First-principles data

CsRb3Pd2H8 (P-4) | DFT-PBEsol | cell volume 296.7 Å³ | number of atoms in the cell 14
Ag1 Zn8 (I4/mmm) | DFT-r2SCAN | cell volume (18 atoms) 263.0 Å³
Hg1 Se2 Te2 Zn3 (P3m1) | DFT (LDA) | cell volume 208.5 Å³ | number of atoms in the cell 8
Cu1 Hg2 In1 S4 (I-42m) | DFT-r2SCAN | cell volume 376.2 Å³ | number of atoms in the cell 16 | volume per atom 23.51 Å³
HfZrH4S4 (C2/m) | PET-OMAD-S+D3(BJ) (machine-learned potential) | cell volume 335.3 Å³ | number of formula units Z 2
Cu2 Ni1 Pt1 Si4 (Pm) | PET-OMat-S (machine-learned potential) | cell volume 110.2 Å³ | number of atoms in the cell 8
SnGe (P63mc) | DFT (LDA) | cell volume 112.8 Å³ | number of atoms in the cell 4 | volume per atom 28.19 Å³
anatase-type zirconia | PET-OMat-S (machine-learned potential) | cell volume (Z = 4) 175.1 Å³